{"formula": "PdO2F5", "sg": "P1", "xc": "LDA", "volume of the unit cell (Z = 1) [Å³]": 89.23}